Computed values

[r2SCAN] Ga₄NiY in Cmcm: vibrational entropy at 50 K = 22.2 J/(mol K), vibrational entropy at 100 K = 75.6 J/(mol K), vibrational entropy at 200 K = 159.0 J/(mol K), vibrational entropy at 298 K = 214.2 J/(mol K), vibrational entropy at 600 K = 316.2 J/(mol K), vibrational entropy at 1000 K = 391.8 J/(mol K)
[r2SCAN] CaO₃S in P2₁/c: vibrational entropy at 50 K = 5.0 J/(mol K), vibrational entropy at 100 K = 23.0 J/(mol K), vibrational entropy at 200 K = 62.5 J/(mol K), vibrational entropy at 298 K = 94.5 J/(mol K), vibrational entropy at 600 K = 165.5 J/(mol K), vibrational entropy at 1000 K = 225.0 J/(mol K) [measured: CaO3S (phase not stated): standard entropy = 101.4 J/(mol K) (298 K)]
[r2SCAN] Fe₆Ge₆Ti in P6/mmm: vibrational entropy at 50 K = 21 J/(mol K), vibrational entropy at 100 K = 100 J/(mol K), vibrational entropy at 200 K = 259 J/(mol K), vibrational entropy at 298 K = 373 J/(mol K), vibrational entropy at 600 K = 590 J/(mol K), vibrational entropy at 1000 K = 754 J/(mol K)
[r2SCAN+rVV10] Au₃Bi₄Pr₃ in I-43d: vibrational entropy at 50 K = 95 J/(mol K), vibrational entropy at 100 K = 224 J/(mol K), vibrational entropy at 200 K = 384 J/(mol K), vibrational entropy at 298 K = 481 J/(mol K), vibrational entropy at 600 K = 654 J/(mol K), vibrational entropy at 1000 K = 781 J/(mol K)
[r2SCAN] AuSTa₅ in F-43m: vibrational entropy at 50 K = 28.0 J/(mol K), vibrational entropy at 100 K = 90.3 J/(mol K), vibrational entropy at 200 K = 186.9 J/(mol K), vibrational entropy at 298 K = 250.6 J/(mol K), vibrational entropy at 600 K = 368.9 J/(mol K), vibrational entropy at 1000 K = 457.8 J/(mol K)
[r2SCAN+U] CoCuF₇ in Imma: vibrational entropy at 50 K = 17.1 J/(mol K), vibrational entropy at 100 K = 55.8 J/(mol K), vibrational entropy at 200 K = 136.8 J/(mol K), vibrational entropy at 298 K = 203.4 J/(mol K), vibrational entropy at 600 K = 342.9 J/(mol K), vibrational entropy at 1000 K = 453.6 J/(mol K)
[r2SCAN] Au₄Ti in I4/m: vibrational entropy at 50 K = 35.0 J/(mol K), vibrational entropy at 100 K = 91.0 J/(mol K), vibrational entropy at 200 K = 166.5 J/(mol K), vibrational entropy at 298 K = 214.0 J/(mol K), vibrational entropy at 600 K = 299.5 J/(mol K), vibrational entropy at 1000 K = 363.0 J/(mol K)
[r2SCAN] B₆Ba₂CdO₁₂ in R-3: vibrational entropy at 50 K = 36 J/(mol K), vibrational entropy at 100 K = 116 J/(mol K), vibrational entropy at 200 K = 256 J/(mol K), vibrational entropy at 298 K = 370 J/(mol K), vibrational entropy at 600 K = 630 J/(mol K), vibrational entropy at 1000 K = 865 J/(mol K)
[r2SCAN] Ag₃AsO₄ in R3c: vibrational entropy at 50 K = 52.8 J/(mol K), vibrational entropy at 100 K = 111.2 J/(mol K), vibrational entropy at 200 K = 196.8 J/(mol K), vibrational entropy at 298 K = 258.4 J/(mol K), vibrational entropy at 600 K = 382.4 J/(mol K), vibrational entropy at 1000 K = 480.8 J/(mol K) [measured: Ag3AsO4 (P-43n): standard entropy = 275.83 J/(mol K) (298.15 K)]
[r2SCAN] CdLaOSb in P4/nmm: vibrational entropy at 50 K = 24.0 J/(mol K), vibrational entropy at 100 K = 61.2 J/(mol K), vibrational entropy at 200 K = 115.2 J/(mol K), vibrational entropy at 298 K = 151.6 J/(mol K), vibrational entropy at 600 K = 218.8 J/(mol K), vibrational entropy at 1000 K = 269.2 J/(mol K)
[r2SCAN+rVV10] Cs₂Ge₂Hg₃S₈ in P-1: vibrational entropy at 50 K = 134 J/(mol K), vibrational entropy at 100 K = 268 J/(mol K), vibrational entropy at 200 K = 462 J/(mol K), vibrational entropy at 298 K = 596 J/(mol K), vibrational entropy at 600 K = 844 J/(mol K), vibrational entropy at 1000 K = 1034 J/(mol K)
[r2SCAN] AgBO₆Si₂ in C2/c: vibrational entropy at 50 K = 18 J/(mol K), vibrational entropy at 100 K = 48 J/(mol K), vibrational entropy at 200 K = 107 J/(mol K), vibrational entropy at 298 K = 159 J/(mol K), vibrational entropy at 600 K = 287 J/(mol K), vibrational entropy at 1000 K = 401 J/(mol K)
[r2SCAN+rVV10] BaS₄Tm₂ in Pnma: vibrational entropy at 50 K = 25.9 J/(mol K), vibrational entropy at 100 K = 79.1 J/(mol K), vibrational entropy at 200 K = 169.4 J/(mol K), vibrational entropy at 298 K = 231.7 J/(mol K), vibrational entropy at 600 K = 349.3 J/(mol K), vibrational entropy at 1000 K = 437.5 J/(mol K)
[r2SCAN] Ba₂O₆SnTi in Fm-3m: vibrational entropy at 50 K = 13 J/(mol K), vibrational entropy at 100 K = 55 J/(mol K), vibrational entropy at 200 K = 147 J/(mol K), vibrational entropy at 298 K = 221 J/(mol K), vibrational entropy at 600 K = 377 J/(mol K), vibrational entropy at 1000 K = 500 J/(mol K)
[r2SCAN] Ag2PdPt3S8 in P2/m: vibrational entropy at 50 K = 48 J/(mol K), vibrational entropy at 100 K = 133 J/(mol K), vibrational entropy at 200 K = 290 J/(mol K), vibrational entropy at 298 K = 407 J/(mol K), vibrational entropy at 600 K = 637 J/(mol K), vibrational entropy at 1000 K = 813 J/(mol K)
[r2SCAN] AgIrO₆Te in P-31c: vibrational entropy at 50 K = 20.7 J/(mol K), vibrational entropy at 100 K = 58.5 J/(mol K), vibrational entropy at 200 K = 132.3 J/(mol K), vibrational entropy at 298 K = 194.4 J/(mol K), vibrational entropy at 600 K = 329.4 J/(mol K), vibrational entropy at 1000 K = 439.2 J/(mol K)